Calculated properties

Calculations on Y2ZnMg (space group P4/mmm, No. 123) with mBEEF (remark: doubtful: it includes the strain energy of another functional's geometry) yield a formation energy per atom of -0.3 eV/atom. With DFT (r2SCAN), we obtain for AgSiF5 (space group C2/c, No. 15) (at 300 K) a phonon frequency below which 50% of the heat is carried of 246 cm-1 and a phonon frequency below which 90% of the heat is carried of 542 cm-1. Calculations on C12H6N4 (space group P-1, No. 2) with r2SCAN+rVV10 shifted to the HSE06 gap yield a n (λ = 589 nm, E at 27° to a) of 1.53, a refractive index for 589 nm light polarised at an angle of 27° to the b-axis of 1.90 and a 589 nm refractive index for polarization 19° off the c-axis of 2.64. Calculations on CuCoMn4S8 (space group F-43m, No. 216) with r2SCAN + spin-orbit coupling yield a m_orb(Cu) for M ∥ a of 0.019 Bohr magnetons and a m_orb(Co) for M ∥ a of 0.089 Bohr magnetons.